Calculated properties

CrIrP (space group P-62m, hexagonal) was studied in DFT (PBE), where its volume of the unit cell equals 122.3 Å³ and its number of atoms in the cell equals 9.